When Ta$_{2}$NbGe$_{6}$ (space group C222) is calculated with DFT (r2SCAN), the volume of the unit cell is 289.3 Å³ and the number of atoms in the cell is 18. We ran N12 on ordered Sc$_{1.5}$In$_{0.5}$YN$_{3}$ (space group Pmmm) and found that its volume of the unit cell (12 atoms) is 148.4 Å³. We ran DFT (r2SCAN) on Ca$_{8}$AuP$_{5}$ (space group I-4) and found that its volume of the unit cell (28 atoms) is 675.1 Å³. When calcite-type aluminum orthoborate (space group R-3c) is calculated with LAK, the volume of the unit cell (hexagonal axes) is 240.3 Å³ and the number of atoms in the cell is 30. When YZrAu$_{2}$ (space group Fm-3m) is calculated with DFT (PBE), the volume of the unit cell (Z = 4) is 347.5 Å³. We ran DFT (r2SCAN) on padmaite (BiPdSe) and found that its volume of the unit cell is 274.3 Å³, its number of atoms in the cell is 12 and its volume per atom is 22.86 Å³. When HfTaGa (space group Ima2) is calculated with MACE-MPA-0 (machine-learned potential), the volume of the unit cell is 216.7 Å³, the number of atoms in the cell is 12 and the volume per atom is 18.06 Å³. We ran hybrid DFT (HSE06) on PbHgZnSe$_{3}$ (space group P3m1) and found that its volume of the unit cell (6 atoms) is 181.7 Å³ and its volume per atom is 30.28 Å³. When Na3Sc3TeS8 (space group R-3m) is calculated with DFT (r2SCAN), the volume of the unit cell (hexagonal axes) is 979.2 Å³, the number of atoms in the cell is 45 and the volume per atom is 21.76 Å³. We ran DFT (r2SCAN) on B2 IrAl and found that its volume of the unit cell (Z = 1) is 26.80 Å³. We ran hybrid DFT (HSE06) on LaSH (space group P6$_{3}$/mmc) and found that its volume of the unit cell (6 atoms) is 107.6 Å³. We ran PET-MAD-S 1.6 (machine-learned potential) on ScZr$_{2}$N$_{3}$ (space group P-3m1) and found that its volume of the unit cell is 71.08 Å³, its number of atoms in the cell is 6 and its volume per atom is 11.85 Å³.